SCAN run on ZrNbN2 (#51) finished: unit cell volume = 91.23 Å³, number of atoms in the cell = 8, volume per atom = 11.40 Å³